Au4Pd2Ca (I4/mmm, No. 139), Cd(Pd), 1 of 8 replaced / vdW-DF2 (remark: doubtful: it includes the strain energy of another functional's geometry) / substitution energy: -0.39 eV
Y5Zr3N8 (R-3m), Hf substituting for Zr, 1 in 6 / GGA-PBEsol / substitution energy: -0.01 eV
iridium oxide (P42/mnm, No. 136), As(O), 1 of 16 replaced / GGA-PBEsol / substitution energy: 4.07 eV
W7Ta (P-4m2, No. 115), Nb(Ta), 1 of 4 replaced / SevenNet-0 (machine-learned potential) / substitution energy: 0.22 eV
CdHg2ZnTe4 (P-42m), Ag substituting for Zn, 1 in 4 / r²SCAN / substitution energy: 1.19 eV
Ni6PdCo3 (P21/m, No. 11), Fe(Pd), 1 of 4 replaced / MACE-MPA-0 (machine-learned potential) / substitution energy: -0.28 eV
Rb2KNbO4 (I-42m), Ba substituting for K, 1 in 4 / PET-OMat-S+D3(BJ) (machine-learned potential) / substitution energy: -1.09 eV
hexagonal perovskite Ru2Ba3NaO9, Sb(Ru), 1 of 4 replaced / r²SCAN (remark: not the ground state; doubtful) / substitution energy: -1.18 eV
Ni2TaMg (P4/mmm, No. 123), Ti(Ta), 1 of 8 replaced / r2SCAN+SOC (remark: doubtful: it includes the strain energy of another functional's geometry) / substitution energy: -0.57 eV
RhTeBr, O substituting for Br in a sheet, 1 in 12 / GGA-PBEsol / substitution energy: 0.98 eV
Sr5Ga2Bi (Fmmm), Al substituting for Ga, 1 in 8 / GGA-PBEsol / substitution energy: 0.57 eV
MoTaN (P4/nmm, No. 129), In(Mo), 1 of 8 replaced / HSE06 (remark: doubtful: it includes the strain energy of another functional's geometry) / substitution energy: 2.79 eV
In2Au3PdCa2 (P3m1, No. 156), Ba(Ca) (14-fold site), 1 of 8 replaced / PET-MAD-S 1.6 (machine-learned potential) / substitution energy: 0.59 eV
Sc5CSe4 (I4/m, No. 87), S(Se), 1 of 12 replaced / PET-OMAD-S (machine-learned potential) / substitution energy: -0.59 eV
Au2MgSrGe2 (C2/m, No. 12), Li(Au), 1 of 8 replaced / vdW-DF2 (remark: doubtful: it includes the strain energy of another functional's geometry) / substitution energy: -0.26 eV
CaSb (P-62m, No. 189), Bi(Sb) (site 2 of 2), 1 of 18 replaced / rMS-RPBEl (remark: doubtful: it includes the strain energy of another functional's geometry) / substitution energy: 0.35 eV